Computed values

formula  method  remark  result
TaSb2(001)/Cu3Al(100) interface  r2SCAN+rVV10  -  work of separation 2.74 J/m²; shortest distance across 2.46 Å; contact potential -1.16 eV
Pt(110)/Cd(10-10) interface, fit 2  r2SCAN+rVV10  -  work of separation 3.44 J/m²; shortest distance across 2.69 Å; contact potential 1.38 eV
Fm-3m Ca(100) on Pnma Ca2Ge(001)  r2SCAN+rVV10  this method failed a lab check: work of separation  work of separation 0.967 J/m²
BaCO3(001)/AlP(110) interface, fit 2  r2SCAN+rVV10  -  work of separation 0.664 J/m²; shortest distance across 1.85 Å; interface dipole -3.01 eV
LiCl(100)/Li2Te(110) interface  r2SCAN+rVV10  -  work of separation 0.216 J/m²; shortest distance across 2.42 Å; interface dipole -0.304 eV
P-3m1 MgAl2C2(0001) on P-3m1 HfS2(0001)  r2SCAN+rVV10  -  work of separation 0.647 J/m²; shortest distance across 2.52 Å; interface dipole -1.71 eV
SrPd5(10-10)/tetragonal PbTiO3(100) interface  r2SCAN+rVV10  this method failed a lab check: work of separation  work of separation 1.44 J/m²
MnGa(001)/RbCaF3(100) interface  r2SCAN+rVV10  this method failed a lab check: work of separation  work of separation 0.495 J/m²
Al5C3N(0001)/BaAgSb(0001) interface  r2SCAN+rVV10  -  work of separation 0.41 J/m²; shortest distance across 3.05 Å; interface dipole 0.96 eV
NbB(010)/Ba2ZnBi2(010) interface  r2SCAN+rVV10  this method failed a lab check: work of separation  work of separation 1.50 J/m²
Fm-3m CoSi2(110) on Cmcm LaRh(010)  r2SCAN+rVV10  -  work of separation 2.31 J/m²; shortest distance across 2.38 Å; contact potential 2.18 eV
MgTe(10-10)/BP(110) interface  r2SCAN+rVV10  -  work of separation 0.60 J/m²; shortest distance across 2.35 Å; interface dipole -0.04 eV
InTe(111)/Sr3GaN3(0001) interface  r2SCAN+rVV10  this method failed a lab check: work of separation  work of separation 0.64 J/m²
P-62m Pd2Si(10-10) on Fm-3m ZrC(100)  r2SCAN+rVV10  -  work of separation 3.07 J/m²; shortest distance across 1.90 Å; contact potential 0.63 eV
I4/m Ti4O5(100) on Fm-3m TiN(100), fit 2  r2SCAN+rVV10  -  work of separation 2.04 J/m²; shortest distance across 2.04 Å; contact potential -0.0386 eV
Pnma NiSi(011) on Pnma NiGe(011)  r2SCAN+rVV10  -  work of separation 3.36 J/m²; shortest distance across 2.32 Å; contact potential 0.0441 eV